First-principles data

Calculations on iron interstitial migration in monoclinic HfO2 (q = +3, unpaired electrons: 3) with RPA+ on HSE06's orbitals (remark: If the spin changes on the way, to 5 unpaired electrons, the barrier in r2SCAN could be as low as 3.09 eV; If the spin changes on the way, to 5 unpaired electrons, the barrier in HSE06 could be as low as 2.86 eV; this method missed its lab check) yield a migration energy E_m for 3D transport of 3.48 eV.